[DFT-r2SCAN] ZrTaSb in I4/mmm: magnetic moment = 0.0 μB/atom
[DFT-r2SCAN] CaMnAs2 in I4/mmm, at 1.5 GPa: magnetic moment = 0.0 μB/atom
[DFT-r2SCAN] CaEuAu2Ge2 in Imm2: magnetic moment = 1.2 μB/atom
[DFT-r2SCAN] ZrTi3Mn4Fe4 in R3m: magnetic moment = 0.9 μB/atom
[r2SCAN+U+rVV10] RbTl2VCl5 in Immm: magnetic moment = 0.0 μB/atom
[DFT-r2SCAN] Ag4O3 in C2/c: magnetic moment = 0.0 μB/atom
[DFT-r2SCAN] Hf2ZrN2 in R-3m: magnetic moment = 0.0 μB/atom
[DFT-r2SCAN] TiPt3 in P63/mmc: magnetic moment = 0.0 μB/atom
[r2SCAN+U] W4O4(PO4)5 in Cc: magnetic moment = 0.0 μB/atom
[DFT-HSE06] Na2TiCrSe4 in P2/m: magnetic moment = 0.5 μB/atom
[DFT-r2SCAN] Ac3Ga6O14 in P321: magnetic moment = 0.0 μB/atom
[r2SCAN+U] Ni2HfO4 in Cmmm: magnetic moment = 0.0 μB/atom
[r2SCAN+rVV10] LiZrON in Cmcm: magnetic moment = 0.0 μB/atom
[r2SCAN+rVV10] orthorhombic LaInO3 in Pnma: magnetic moment = 0.0 μB/atom
[r2SCAN+U] CuMg30ZnO32 in Pmmm: magnetic moment = 0.0 μB/atom
[r2SCAN+U] Cs2TlPu3O12 in C2/m: magnetic moment = 0.3 μB/atom
[DFT-r2SCAN] Hf5ZnB8 in P-6m2: magnetic moment = 0.0 μB/atom
[DFT-r2SCAN] Ca2FeIr3Ga4 in P-4m2: magnetic moment = 0.2 μB/atom
[DFT-r2SCAN] Mn5Pt4Au in P4/mmm, opposite spins on successive (110) layers: magnetic moment = 0.0 μB/atom
[DFT-r2SCAN] Li3Mn3Sn2 in C2/m: magnetic moment = 0.4 μB/atom
[DFT-r2SCAN] Hf2NbIn in Fm-3m: magnetic moment = 0.0 μB/atom
[r2SCAN+U] Zn2MnF6 in R3: magnetic moment = 0.6 μB/atom
[DFT-PBEsol] ScTi2Ge2N6 in R-3m: magnetic moment = 0.0 μB/atom
[r2SCAN+rVV10] Cs5Ta4ReOF28 in P1: magnetic moment = 0.0 μB/atom